Calculated properties

At the r2SCAN+U level, LiCuO2 (C2/m) shows a share of the heat-carrying phonons' scattering that is by four-phonon collisions at 300 K by the Boltzmann equation in r2SCAN+U of 15.1 %.